First-principles data

With r2SCAN+rVV10, we obtain for an Y$_{3}$InN(1 0 0) slab (Pm$\bar{3}$m, no. 221) a surface formation energy of 1.34 J/m².